Crystal, Space group, Case, Method, Phonon contribution to the electrical resistivity at 300 K [μΩ cm], Electronic mean free path ℓ at T = 300 K [nm]
Zr2Mo3Al, "P63/mmc, hexagonal", spin-orbit: if heavy, "phonons alone in r2SCAN, at 300 K", 30.21, 3.7